Task: estimate the MACE-MPA-0 (machine-learned potential) result for Hf<sub>2</sub>TiCrN<sub>4</sub> (space group P2/m, no. 10).
Answer: unit-cell volume 83.34 Å³ and number of atoms in the cell 8

Task: estimate the WC result for ScCuS<sub>2</sub> (space group P3m1, no. 156).
Answer: unit-cell volume 70.76 Å³ and number of atoms in the cell 4

Q: What does HSE06 give for HfCu (space group Cmme)?
A: The unit-cell volume (8 atoms) is 136.8 Å³.

Task: estimate the PBE result for NaAgO (space group I4/mmm, no. 139).
Answer: unit-cell volume (Z = 8) 428.6 Å³